Calculations on n-type conduction in hexagonal LuAgSi [P-62m, no. 189] with r²SCAN+SOC (remark: The undoped crystal's own electrons and holes change the coefficient by 10 μV/K or more up to 10²⁰ per cm³ at 300 K, up to 10²¹ at 600 K and up to 10²¹ at 900 K, and the second set's often at heavier doping and lower temperature too. Those values hang on the overlap, and on giving electrons and holes the same relaxation time. r2SCAN can close a real gap. HSE06 gives these bands no gap) yield a Seebeck coefficient at 300 K (doping 1e+18 per cm³) of -12 μV/K, a Seebeck coefficient at 300 K (doping 1e+19 per cm³) of -12 μV/K, a Seebeck coefficient at 300 K (doping 1e+20 per cm³) of -13 μV/K and a Seebeck coefficient at 300 K (doping 1e+21 per cm³) of -7 μV/K.

Calculations on valence-band holes in rhombohedral CdGa<sub>4</sub>As<sub>4</sub>S [R3m, no. 160] with HSE06+SOC yield a Seebeck coefficient at 300 K (doping 1e+18 per cm³) of 364 μV/K, a Seebeck coefficient at 300 K (doping 1e+19 per cm³) of 178 μV/K and a Seebeck coefficient at 300 K (doping 1e+20 per cm³) of 67 μV/K.

Calculations on valence-band holes in tetragonal AgBi<sub>2</sub>CuO<sub>2</sub>Se<sub>2</sub> [P-4m2, no. 115] with r²SCAN+SOC (remark: The undoped crystal's own electrons and holes change the coefficient by 10 μV/K or more up to 10¹⁹ per cm³ at 600 K and up to 10²⁰ at 900 K, and the second set's often at heavier doping and lower temperature too. Those values, of which some even have their sign reversed, hang on the gap, and on giving electrons and holes the same relaxation time. r2SCAN usually makes a gap too narrow. HSE06 gives these bands a gap of 0.83 eV) yield a Seebeck coefficient at 300 K (doping 1e+18 per cm³) of 606 μV/K, a Seebeck coefficient at 300 K (doping 1e+19 per cm³) of 409 μV/K, a Seebeck coefficient at 300 K (doping 1e+20 per cm³) of 224 μV/K and a Seebeck coefficient at 300 K (doping 1e+21 per cm³) of 98 μV/K.

With HSE06+SOC, we obtain for valence-band holes in orthorhombic Sr<sub>4</sub>HfTi<sub>3</sub>O<sub>12</sub> [Cmmm, no. 65] a Seebeck coefficient at 300 K (doping 1e+18 per cm³) of 717 μV/K, a Seebeck coefficient at 300 K (doping 1e+19 per cm³) of 519 μV/K, a Seebeck coefficient at 300 K (doping 1e+20 per cm³) of 323 μV/K and a Seebeck coefficient at 300 K (doping 1e+21 per cm³) of 144 μV/K.

With HSE06+SOC, we obtain for n-type conduction in tetragonal Zn<sub>2</sub>SiSe<sub>4</sub> [I-42m, no. 121] a Seebeck coefficient at 300 K (doping 1e+18 per cm³) of -305 μV/K, a Seebeck coefficient at 300 K (doping 1e+19 per cm³) of -129 μV/K and a Seebeck coefficient at 300 K (doping 1e+20 per cm³) of -35 μV/K.

With r²SCAN+SOC, we obtain for valence-band holes in orthorhombic SrMgO<sub>2</sub> [Pnma, no. 62] a Seebeck coefficient at 300 K (doping 1e+18 per cm³) of 727 μV/K, a Seebeck coefficient at 300 K (doping 1e+19 per cm³) of 529 μV/K, a Seebeck coefficient at 300 K (doping 1e+20 per cm³) of 332 μV/K and a Seebeck coefficient at 300 K (doping 1e+21 per cm³) of 140 μV/K.

With r²SCAN+SOC, we obtain for n-type conduction in rhombohedral Th<sub>3</sub>N<sub>4</sub> (trithorium tetranitride) [R-3m, no. 166] a Seebeck coefficient at 300 K (doping 1e+18 per cm³) of -638 μV/K, a Seebeck coefficient at 300 K (doping 1e+19 per cm³) of -440 μV/K, a Seebeck coefficient at 300 K (doping 1e+20 per cm³) of -246 μV/K and a Seebeck coefficient at 300 K (doping 1e+21 per cm³) of -81 μV/K.

Calculations on holes in SnTeSe4 [C2/m] with r²SCAN+SOC (remark: The undoped crystal's own electrons and holes change the coefficient by 10 μV/K or more up to 10¹⁸ per cm³ at 300 K, up to 10¹⁹ at 600 K and up to 10²⁰ at 900 K, and the second set's often at heavier doping and lower temperature too. Those values, of which some even have their sign reversed, hang on the gap, and on giving electrons and holes the same relaxation time. r2SCAN usually makes a gap too narrow. HSE06 gives these bands a gap of 0.47 eV) yield a Seebeck coefficient at 300 K (doping 1e+18 per cm³) of 402 μV/K, a Seebeck coefficient at 300 K (doping 1e+19 per cm³) of 303 μV/K, a Seebeck coefficient at 300 K (doping 1e+20 per cm³) of 148 μV/K and a Seebeck coefficient at 300 K (doping 1e+21 per cm³) of 50 μV/K.

With r²SCAN+SOC, we obtain for electrons in K2ScSi4O10F [I4/m] a Seebeck coefficient at 300 K (doping 1e+18 per cm³) of -413 μV/K, a Seebeck coefficient at 300 K (doping 1e+19 per cm³) of -222 μV/K, a Seebeck coefficient at 300 K (doping 1e+20 per cm³) of -75 μV/K and a Seebeck coefficient at 300 K (doping 1e+21 per cm³) of -26 μV/K.

With HSE06+SOC, we obtain for valence-band holes in hexagonal GaS (gallium monosulfide) [P-6m2, no. 187] a Seebeck coefficient at 300 K (doping 1e+18 per cm³) of 496 μV/K, a Seebeck coefficient at 300 K (doping 1e+19 per cm³) of 300 μV/K and a Seebeck coefficient at 300 K (doping 1e+20 per cm³) of 122 μV/K.

Calculations on n-type conduction in rocksalt barium monoxide [Fm-3m, no. 225] with HSE06+SOC yield a Seebeck coefficient at 300 K (doping 1e+18 per cm³) of -513 μV/K, a Seebeck coefficient at 300 K (doping 1e+19 per cm³) of -316 μV/K, a Seebeck coefficient at 300 K (doping 1e+20 per cm³) of -137 μV/K and a Seebeck coefficient at 300 K (doping 1e+21 per cm³) of -35 μV/K.

Calculations on n-type conduction in monoclinic TaS<sub>3</sub> (tantalum trisulphide) [P2<sub>1</sub>/m, no. 11] with HSE06+SOC yield a Seebeck coefficient at 300 K (doping 1e+18 per cm³) of -448 μV/K, a Seebeck coefficient at 300 K (doping 1e+19 per cm³) of -253 μV/K, a Seebeck coefficient at 300 K (doping 1e+20 per cm³) of -92 μV/K and a Seebeck coefficient at 300 K (doping 1e+21 per cm³) of -12 μV/K.

Calculations on electrons in N-Nb2O5 [C2/m] with r²SCAN+SOC yield a Seebeck coefficient at 300 K (doping 1e+18 per cm³) of -465 μV/K, a Seebeck coefficient at 300 K (doping 1e+19 per cm³) of -270 μV/K, a Seebeck coefficient at 300 K (doping 1e+20 per cm³) of -97 μV/K and a Seebeck coefficient at 300 K (doping 1e+21 per cm³) of -15 μV/K.

With HSE06+SOC, we obtain for holes in Tl2TiO3 [Pnma] a Seebeck coefficient at 300 K (doping 1e+18 per cm³) of 736 μV/K, a Seebeck coefficient at 300 K (doping 1e+19 per cm³) of 537 μV/K, a Seebeck coefficient at 300 K (doping 1e+20 per cm³) of 339 μV/K and a Seebeck coefficient at 300 K (doping 1e+21 per cm³) of 137 μV/K.

With HSE06+SOC, we obtain for electrons in YbMg2Sb2 [P-3m1] a Seebeck coefficient at 300 K (doping 1e+18 per cm³) of -467 μV/K, a Seebeck coefficient at 300 K (doping 1e+19 per cm³) of -273 μV/K, a Seebeck coefficient at 300 K (doping 1e+20 per cm³) of -109 μV/K and a Seebeck coefficient at 300 K (doping 1e+21 per cm³) of -30 μV/K.

With r²SCAN+SOC, we obtain for holes in ScNiP [Pnma] (remark: The undoped crystal's own electrons and holes change the coefficient by 10 μV/K or more up to 10²⁰ per cm³ at 300 K, up to 10²⁰ at 600 K and up to 10²¹ at 900 K, and the second set's often at heavier doping and lower temperature too. Those values, of which some even have their sign reversed, hang on the overlap, and on giving electrons and holes the same relaxation time. r2SCAN can close a real gap. HSE06 gives these bands no gap) a Seebeck coefficient at 300 K (doping 1e+18 per cm³) of -36 μV/K, a Seebeck coefficient at 300 K (doping 1e+19 per cm³) of -30 μV/K, a Seebeck coefficient at 300 K (doping 1e+20 per cm³) of 30 μV/K and a Seebeck coefficient at 300 K (doping 1e+21 per cm³) of 22 μV/K.

Calculations on n-type conduction in triclinic Sr(ClO<sub>4</sub>)<sub>2</sub>·4H<sub>2</sub>O [P-1, no. 2] with r²SCAN+SOC yield a Seebeck coefficient at 300 K (doping 1e+18 per cm³) of -420 μV/K, a Seebeck coefficient at 300 K (doping 1e+19 per cm³) of -228 μV/K and a Seebeck coefficient at 300 K (doping 1e+20 per cm³) of -76 μV/K.

Calculations on n-type conduction in monoclinic Zn<sub>4</sub>(P<sub>2</sub>S<sub>6</sub>)<sub>3</sub> [C2/m, no. 12] with r²SCAN+SOC yield a Seebeck coefficient at 300 K (doping 1e+18 per cm³) of -629 μV/K, a Seebeck coefficient at 300 K (doping 1e+19 per cm³) of -431 μV/K, a Seebeck coefficient at 300 K (doping 1e+20 per cm³) of -233 μV/K and a Seebeck coefficient at 300 K (doping 1e+21 per cm³) of -40 μV/K.

With r²SCAN+SOC, we obtain for electrons in ZnAl2Te4 [I-4] a Seebeck coefficient at 300 K (doping 1e+18 per cm³) of -391 μV/K, a Seebeck coefficient at 300 K (doping 1e+19 per cm³) of -211 μV/K, a Seebeck coefficient at 300 K (doping 1e+20 per cm³) of -112 μV/K and a Seebeck coefficient at 300 K (doping 1e+21 per cm³) of -44 μV/K.

Calculations on valence-band holes in tetragonal TlCl<sub>2</sub> [I4<sub>1</sub>/a, no. 88] with HSE06+SOC (remark: The holes are so heavy that they may hop rather than move in bands, which the calculation assumes) yield a Seebeck coefficient at 300 K (doping 1e+18 per cm³) of 735 μV/K, a Seebeck coefficient at 300 K (doping 1e+19 per cm³) of 537 μV/K, a Seebeck coefficient at 300 K (doping 1e+20 per cm³) of 338 μV/K and a Seebeck coefficient at 300 K (doping 1e+21 per cm³) of 138 μV/K.

Calculations on n-type conduction in monoclinic Ag<sub>2</sub>SiTe<sub>3</sub> [Cc, no. 9] with r²SCAN+SOC (remark: The undoped crystal's own electrons and holes change the coefficient by 10 μV/K or more up to 10¹⁹ per cm³ at 900 K, and the second set's often at heavier doping and lower temperature too. Those values hang on the gap, and on giving electrons and holes the same relaxation time. r2SCAN usually makes a gap too narrow. HSE06 gives these bands a gap of 0.94 eV) yield a Seebeck coefficient at 300 K (doping 1e+18 per cm³) of -226 μV/K, a Seebeck coefficient at 300 K (doping 1e+19 per cm³) of -87 μV/K, a Seebeck coefficient at 300 K (doping 1e+20 per cm³) of -86 μV/K and a Seebeck coefficient at 300 K (doping 1e+21 per cm³) of -41 μV/K.

With r²SCAN+SOC, we obtain for electrons in Cd4BeSe5 [I-4] a Seebeck coefficient at 300 K (doping 1e+18 per cm³) of -236 μV/K, a Seebeck coefficient at 300 K (doping 1e+19 per cm³) of -84 μV/K and a Seebeck coefficient at 300 K (doping 1e+20 per cm³) of -23 μV/K.

Calculations on n-type conduction in orthorhombic Ba<sub>4</sub>BiInO<sub>8</sub> [Cmmm, no. 65] with r²SCAN+SOC yield a Seebeck coefficient at 300 K (doping 1e+18 per cm³) of -424 μV/K, a Seebeck coefficient at 300 K (doping 1e+19 per cm³) of -232 μV/K, a Seebeck coefficient at 300 K (doping 1e+20 per cm³) of -80 μV/K and a Seebeck coefficient at 300 K (doping 1e+21 per cm³) of -29 μV/K.

Calculations on n-type conduction in trigonal Mo<sub>2</sub>TeSe<sub>2</sub>S [P3m1, no. 156] with HSE06+SOC yield a Seebeck coefficient at 300 K (doping 1e+19 per cm³) of 20 μV/K and a Seebeck coefficient at 300 K (doping 1e+20 per cm³) of 15 μV/K.